## Bi$_{2}$W$_{3}$O$_{12}$ (P2$_{1}$/c)
hybrid DFT (HSE06) results
unit cell volume: 973.8 Å³
number of formula units Z: 4

## In$_{4}$BPAs$_{4}$ (I4mm)
GFN1-xTB (tight binding) results
cell volume V: 367.6 Å³
number of formula units Z: 2

## Mo$_{3}$WN$_{2}$ (Pmm2)
DFT (PBEsol) results
conventional cell volume: 70.69 Å³
number of formula units Z: 1

## Li$_{2}$Ag$_{2}$Sn$_{2}$Sb$_{3}$As (Fmm2)
PET-OMat-S (machine-learned potential) results
conventional cell volume: 1087 Å³
number of atoms in the cell: 40

## SnSi$_{4}$C$_{5}$ (P3m1)
DFT (PBEsol) results
volume of the unit cell: 113.9 Å³
number of formula units Z: 1

## Zr$_{2}$VCo$_{3}$ (P6$_{3}$/mmc)
DFT (r2SCAN) results
unit-cell volume (12 atoms): 170.2 Å³
volume per atom: 14.18 Å³

## VCuGa$_{2}$ (P4/mmm)
DFT (r2SCAN) results
cell volume V: 53.36 Å³
number of formula units Z: 1
volume per atom: 13.34 Å³

## TaWSe$_{2}$Te$_{2}$ (P3m1)
PBE+D3(BJ) results
unit-cell volume: 135.7 Å³
number of formula units Z: 1